Calculated properties

Calculations on the Mg-Pd-Zn-Ga compound Mg2PdZnGa [P2_1/m] with r²SCAN yield a permittivity at 633 nm (ε1) of -11 and a permittivity at 633 nm (ε2) of 15.
Calculations on Bi on the Al site in rhombohedral AlBiO3 with r²SCAN with HSE06 band edges (remark: further charges may be stable) yield an emission width at 300 K (hole capture at charge 0) of 0.56 eV.